Calculated properties

* Li3Ir2H9 (P63/mmc, #194): DFT-r2SCAN r2SCAN E_g w/o SOC 2.04 eV
* SrCaSb (I4/mmm, #139): DFT-r2SCAN r2SCAN E_g w/o SOC 0.33 eV
* C13H10BrN3 (P21, #4): DFT-r2SCAN r2SCAN E_g w/o SOC 2.54 eV
* CuScSnS3 (Cmcm): DFT-r2SCAN r2SCAN E_g w/o SOC 1.02 eV